compound & space group & case & method & result & experiment \\
\hline
NiIrCu & Cmcm & - & r2SCAN & ΔE$_{hull}$ 95 meV/atom; E$_{coh}$ 5.14 eV per atom; DOS at E$_F$ 0.90 per eV per atom; bare linear specific-heat coefficient γ$_b$ 6.36 mJ/(mol K²); theoretical density 14.26 g/cm3; ΔE$_f$ with SOC 0.068 eV per atom & - \\
HfZr$_2$PdNi$_3$Sb$_4$ & Pm & - & PBEsol+DMFT & linear specific heat coefficient γ 13.26 mJ/(mol K²) & - \\
CoPdNi$_3$ & Imm2 & -1.2% strain applied along the [001] axis & PBEsol+DMFT & linear specific heat coefficient γ 130.70 mJ/(mol K²) & - \\
La3Al2Sn2 & Immm & - & r2SCAN & ΔE$_{hull}$ 0.0 meV/atom; E$_{coh}$ 4.41 eV per atom; DOS at E$_F$ 0.41 per eV per atom; bare linear specific-heat coefficient γ$_b$ 6.72 mJ/(mol K²); theoretical density 5.75 g/cm3; ΔE$_f$ with SOC -0.765 eV per atom & - \\
Ag$_2$BiInS$_4$ & Pmn2$_1$ & - & r²SCAN+rVV10 & isochoric molar heat capacity at 50 K 82.4 J/(mol K); isochoric molar heat capacity at 100 K 131.2 J/(mol K); isochoric molar heat capacity at 200 K 174.4 J/(mol K); isochoric molar heat capacity at 298 K 187.2 J/(mol K); isochoric molar heat capacity at 600 K 196.0 J/(mol K); isochoric molar heat capacity at 1000 K 198.4 J/(mol K) & - \\
Y$_6$P$_5$Te & C2/m & - & r2SCAN & ΔE$_{hull}$ 14 meV/atom; E$_{coh}$ 5.51 eV per atom; DOS at E$_F$ 0.17 per eV per atom; bare linear specific-heat coefficient γ$_b$ 4.7 mJ/(mol K²); theoretical density 4.72 g/cm3; ΔE$_f$ with SOC -1.850 eV per atom & - \\
Li$_2$RuO$_3$ & Immm & - & PBEsol+DMFT & linear specific heat coefficient γ 25.008 mJ/(mol K²) & - \\
TaRhTe$_2$ & P2$_1$/c & - & r²SCAN+rVV10 & ΔE$_{hull}$ 53 meV/atom; E$_{coh}$ 5.24 eV per atom; DOS at E$_F$ 0.17 per eV per atom; bare linear specific-heat coefficient γ$_b$ 1.56 mJ/(mol K²); theoretical density 9.26 g/cm3; ΔE$_f$ with SOC -0.444 eV per atom & - \\
Ti & P6/mmm & - & r2SCAN & isochoric molar heat capacity at 50 K 4.3 J/(mol K); isochoric molar heat capacity at 100 K 13.8 J/(mol K); isochoric molar heat capacity at 200 K 21.2 J/(mol K); isochoric molar heat capacity at 298 K 23.1 J/(mol K); isochoric molar heat capacity at 600 K 24.5 J/(mol K); isochoric molar heat capacity at 1000 K 24.8 J/(mol K) & Ti (P63/mmc): heat capacity 6 cal/(mol K) (298 K) \\
La$_2$Pt$_4$Ga$_3$Ge & P$\bar{4}$m2 & - & r2SCAN & ΔE$_{hull}$ 0.0 meV/atom; E$_{coh}$ 5.37 eV per atom; DOS at E$_F$ 0.50 per eV per atom; bare linear specific-heat coefficient γ$_b$ 11.7 mJ/(mol K²); theoretical density 11.41 g/cm3; ΔE$_f$ with SOC -1.050 eV per atom & - \\
RuPdAs6 & Pn-3 & - & a learned potential, quasi-harmonic to first order, at constant pressure, without any electrons' part, on a structure that the potential relaxed and DFT didn't & C$_p$ at 300 K (MLIP) 184.8 J/(mol K) & - \\
Zr$_4$PdGa & I422 & - & r2SCAN & ΔE$_{hull}$ 23 meV/atom; E$_{coh}$ 5.44 eV per atom; DOS at E$_F$ 1.01 per eV per atom; bare linear specific-heat coefficient γ$_b$ 14.28 mJ/(mol K²); theoretical density 7.41 g/cm3 & - \\
La$_8$Si$_5$As & I$\bar{4}$ & - & r2SCAN & ΔE$_{hull}$ 2 meV/atom; E$_{coh}$ 5.02 eV per atom; DOS at E$_F$ 0.81 per eV per atom; bare linear specific-heat coefficient γ$_b$ 26.9 mJ/(mol K²); theoretical density 5.43 g/cm3 & - \\
PrB$_3$O$_6$ & C2/c & - & r2SCAN & isochoric molar heat capacity at 50 K 18 J/(mol K); isochoric molar heat capacity at 100 K 54 J/(mol K); isochoric molar heat capacity at 200 K 105 J/(mol K); isochoric molar heat capacity at 298 K 141 J/(mol K); isochoric molar heat capacity at 600 K 203 J/(mol K); isochoric molar heat capacity at 1000 K 229 J/(mol K) & - \\
SrRhIrO$_6$ & P312 & - & r2SCAN & vibrational entropy at 50 K 18.0 J/(mol K); vibrational entropy at 100 K 53.1 J/(mol K); vibrational entropy at 200 K 124.2 J/(mol K); vibrational entropy at 298 K 186.3 J/(mol K); vibrational entropy at 600 K 321.3 J/(mol K); vibrational entropy at 1000 K 431.1 J/(mol K) & - \\
Sr2ZrNbO6 & Fm-3m & - & r2SCAN & ΔE$_{hull}$ 49 meV/atom; E$_{coh}$ 6.57 eV per atom; DOS at E$_F$ 0.22 per eV per atom; bare linear specific-heat coefficient γ$_b$ 5.2 mJ/(mol K²); theoretical density 5.52 g/cm3 & - \\